First-principles data

Q: What does DFT-r2SCAN give for iridarsenite (IrAs2) (P21/c)?
A: The shear modulus G is 111 GPa, the Young's modulus is 273 GPa, the negative ratio of transverse to axial strain is 0.23, the ρ_calc is 10.7 g/cc, the bulk modulus is 167 GPa and the universal anisotropy factor AU is 0.42.
As measured, it has a density of 10.86 g/cm³ (300 K).

Task: estimate the DFT-r2SCAN result for Al₃C (#166).
Answer: shear modulus G 70.7 GPa, Young's modulus 178 GPa, negative ratio of transverse to axial strain 0.26, ρ_calc 2.89 g/cc, bulk modulus 123 GPa and universal anisotropy factor AU 2.9

Task: estimate the DFT-r2SCAN result for TiTe (#62).
Answer: shear modulus G 45.9 GPa, Young's modulus 106 GPa, negative ratio of transverse to axial strain 0.16, ρ_calc 6.48 g/cc, bulk modulus 49.9 GPa and universal anisotropy factor AU 0.86

Q: What does r²SCAN+U give for Ba₂AlMoO₆ (#139)?
A: The shear modulus G is 94.4 GPa, the Young's modulus is 239 GPa, the negative ratio of transverse to axial strain is 0.27, the ρ_calc is 6.54 g/cc, the bulk modulus is 171 GPa and the universal anisotropy factor AU is 0.31.

Task: estimate the DFT-r2SCAN result for PtSnBi (#10).
Answer: shear modulus G 26 GPa and Young's modulus 70 GPa

Task: estimate the DFT-r2SCAN result for SrCuZnAl (#160).
Answer: shear modulus G 30.8 GPa, Young's modulus 77.8 GPa, negative ratio of transverse to axial strain 0.26, ρ_calc 4.58 g/cc, bulk modulus 52.1 GPa and universal anisotropy factor AU 2.4

Q: What does DFT-r2SCAN give for SmRhBi (#62)?
A: The shear modulus G is 33.3 GPa, the Young's modulus is 90.1 GPa, the negative ratio of transverse to axial strain is 0.35, the ρ_calc is 11.1 g/cc, the bulk modulus is 101 GPa and the universal anisotropy factor AU is 0.65.

Q: What does DFT-r2SCAN give for K₂VS₂F (#10)?
A: The shear modulus G is 6 GPa and the Young's modulus is 16 GPa.

Task: estimate the r²SCAN+rVV10 result for La₆Ge₂Te₃S (#12).
Answer: shear modulus G 35.3 GPa, Young's modulus 89.1 GPa, negative ratio of transverse to axial strain 0.26, ρ_calc 6.14 g/cc, bulk modulus 62.7 GPa and universal anisotropy factor AU 1.6

Q: What does DFT-r2SCAN give for MgTaRuIr (#216)?
A: The shear modulus G is 133 GPa, the Young's modulus is 336 GPa, the negative ratio of transverse to axial strain is 0.26, the ρ_calc is 13.7 g/cc, the bulk modulus is 233 GPa and the universal anisotropy factor AU is 0.00.

Task: estimate the r²SCAN+rVV10 result for K₂ZnTe₂ (#72).
Answer: shear modulus G 9.2 GPa, Young's modulus 24.0 GPa, negative ratio of transverse to axial strain 0.31, ρ_calc 3.81 g/cc, bulk modulus 20.8 GPa and universal anisotropy factor AU 1.2

Task: estimate the r²SCAN+rVV10 result for patronite VS₄ (#15).
Answer: shear modulus G 11.2 GPa, Young's modulus 28.7 GPa, negative ratio of transverse to axial strain 0.29, ρ_calc 2.83 g/cc, bulk modulus 18.4 GPa and universal anisotropy factor AU 4.8
Experimentally, VS4 (C2/c) has a density of 2.81 g/cm³ (patronite, measured specific gravity).